Computed values

According to N12, TiRh2 (P6_3/mmc, hexagonal) has a unit-cell volume of 84.59 Å³, a number of atoms in the cell of 6 and a volume per atom of 14.10 Å³.

According to r²SCAN0+SOC, ScIn2AuO6 (P-1) has a unit-cell volume (Z = 1) of 118.2 Å³.

According to CHGNet 0.3.0 (machine-learned potential), Y3RhAgPdGa3 (P-6, hexagonal) has a unit-cell volume (9 atoms) of 184.1 Å³ and a volume per atom of 20.46 Å³.

At the DFT-LDA level, monoclinic aluminum orthoniobate shows a unit-cell volume (Z = 4) of 276.9 Å³.

According to r²SCAN, K2CdZnF6 (Fm-3m, cubic) has a unit-cell volume of 597.3 Å³ and a number of formula units Z of 4.

According to r²SCAN, NiPtZnAl (F-43m) has a unit-cell volume (16 atoms) of 209.1 Å³.

At the r²SCAN level, hafnium zirconate (HfZrO4) (P-4m2, tetragonal) shows a unit-cell volume of 67.17 Å³ and a number of atoms in the cell of 6.

According to vdW-DF-cx, chalcopyrite TlCuSe2 has a unit-cell volume (Z = 4) of 408.8 Å³.

At the r²SCAN level, NaGaTe2 (I4/mcm, tetragonal) shows a unit-cell volume (16 atoms) of 466.2 Å³.

According to CHGNet 0.3.0 (machine-learned potential), Sc2GaAlN4 (Cm, monoclinic) has a unit-cell volume of 165.8 Å³, a number of formula units Z of 2 and a volume per atom of 10.36 Å³.

At the r²SCAN level, CaHgAs (C2/m, monoclinic) shows a unit-cell volume (12 atoms) of 308.4 Å³.

According to r²SCAN, Cs4Au2PBi (Amm2, orthorhombic) has a unit-cell volume of 641.1 Å³ and a number of formula units Z of 2.

At the r²SCAN+rVV10 level, Au4In2Bi3 (C2/m) shows a unit-cell volume of 441.7 Å³ and a number of formula units Z of 2.

At the r²SCAN+SOC level, CsAg2YCl6 (R-3, rhombohedral) shows a unit-cell volume (hexagonal axes, Z = 3) of 1006 Å³.

At the HSE06+D3 level, vanadium(V) oxide arsenate (VAsO5) (P4/nmm, tetragonal) shows a unit-cell volume of 179.6 Å³ and a number of formula units Z of 2.

According to r²SCAN, TaWN (P4/nmm, tetragonal) has a unit-cell volume of 74.87 Å³, a number of atoms in the cell of 6 and a volume per atom of 12.48 Å³.

According to SevenNet-l3i5 (machine-learned potential), ScAlN2 (P4/mmm, tetragonal) has a unit-cell volume (4 atoms) of 40.80 Å³.

At the r²SCAN+D4 level, SbCO2I3 (R32, rhombohedral) shows a unit-cell volume (hexagonal axes) of 646.6 Å³ and a number of formula units Z of 3.

According to MACE-MPA-0+D3(BJ) (machine-learned potential), Y2MgZrO6 (P2_1/c, monoclinic) has a unit-cell volume of 246.5 Å³, a number of formula units Z of 2 and a volume per atom of 12.33 Å³.

According to MACE-MPA-0 (machine-learned potential), Sr2BiNbO6 (P4/mmm, tetragonal) has a unit-cell volume of 155.6 Å³, a number of formula units Z of 1 and a volume per atom of 15.56 Å³.

At the r²SCAN level, In4GaAlN3As3 (Cm, monoclinic) shows a unit-cell volume (Z = 2) of 469.2 Å³ and a volume per atom of 19.55 Å³.

According to r²SCAN+rVV10, C13H12ClNO (P-1, triclinic) has a unit-cell volume (56 atoms) of 541.0 Å³.

According to PET-MAD-S 1.6 (machine-learned potential), Pb8Bi4IBr3 (R-3m, rhombohedral) has a unit-cell volume (hexagonal axes) of 1748 Å³ and a number of atoms in the cell of 48.

According to GGA-PBE, Na2AgSb (Cmcm, orthorhombic) has a unit-cell volume (Z = 4) of 429.6 Å³ and a volume per atom of 26.85 Å³.